Calculated properties

According to r2SCAN meta-GGA, RbCdF3 (I4/mcm) has a magnetic moment per formula unit of 0.00 μB.
According to r2SCAN meta-GGA, Ba3(AsO4)2 (R-3m) has a magnetic moment per formula unit of 0.00 μB.